With r2SCAN+U, we obtain for TiV2MoO6 [R3] an isochoric heat capacity (50 K) of 15 J/(mol K), an isochoric heat capacity (100 K) of 62 J/(mol K), an isochoric heat capacity (200 K) of 146 J/(mol K), an isochoric heat capacity (298 K) of 190 J/(mol K), an isochoric heat capacity (600 K) of 232 J/(mol K) and an isochoric heat capacity (1000 K) of 243 J/(mol K).
With r2SCAN+rVV10, we obtain for Cu(HSeO3)2 [P21/c] an isochoric heat capacity (50 K) of 41 J/(mol K), an isochoric heat capacity (100 K) of 85 J/(mol K), an isochoric heat capacity (200 K) of 143 J/(mol K), an isochoric heat capacity (298 K) of 179 J/(mol K), an isochoric heat capacity (600 K) of 229 J/(mol K) and an isochoric heat capacity (1000 K) of 250 J/(mol K).